Calculated properties

HISS run on orthorhombic Cd-Pt-In compound CdPt2In (#25) finished: min. optical phonon freq. at Γ (imag. as negative) = 25.54 cm⁻¹
r2SCAN run on tetragonal LaPtGe2Al (#107) finished: min. optical phonon freq. at Γ (imag. as negative) = 77.28 cm⁻¹
GFN1-xTB (tight binding) run on wurtzite InP (P63mc), +4.5% shear strain between [11-20] and [0001] finished: min. optical phonon freq. at Γ (imag. as negative) = 46.03 cm⁻¹
HSE06 run on 2-MnP4 (#2), (010) in-plane biaxial strain of +2%, no out-of-plane cell relaxation finished: min. optical phonon freq. at Γ (imag. as negative) = 176.1 cm⁻¹
PBEsol run on rhombohedral MgZn3STe3 (#160), in the unit cell of CdZn3STe3 finished: min. optical phonon freq. at Γ (imag. as negative) = 56.12 cm⁻¹
r2SCAN run on Hf4TaW3Si4 (I-42m), -1.5% biaxial strain in the (001) plane finished: min. optical phonon freq. at Γ (imag. as negative) = -28.03 cm⁻¹
optB88-vdW run on rhombohedral HfSeH2 (#166) finished: min. optical phonon freq. at Γ (imag. as negative) = 51.31 cm⁻¹
rVV10 run on LiZnCl3 (Cmc21) finished: min. optical phonon freq. at Γ (imag. as negative) = 38.89 cm⁻¹
PBEsol run on rhombohedral Ta-V compound Ta6V7 (#166) finished: min. optical phonon freq. at Γ (imag. as negative) = 72.01 cm⁻¹
PBEsol run on tetragonal Mg-Zr compound MgZr3 (#139), +0.75% (001) biaxial strain finished: min. optical phonon freq. at Γ (imag. as negative) = 111.0 cm⁻¹
PBEsol run on tetragonal SiSe2 (#122) finished: min. optical phonon freq. at Γ (imag. as negative) = 64.65 cm⁻¹, average κ_L at 300 K = 4.794 W/m·K, in-plane (⊥ c) lattice thermal conductivity at 300 K = 4.479 W/m·K, κ_L,c(300 K) = 5.423 W/m·K, isotopically pure lattice thermal conductivity κ_pure at 300 K, averaged over x, y and z = 4.995 W/m·K
PET-OMAD-S (machine-learned potential) run on orthorhombic Sc2TiN (scandium titanium nitride) (#71), in the unit cell of Sc2ZrN finished: min. optical phonon freq. at Γ (imag. as negative) = 167.3 cm⁻¹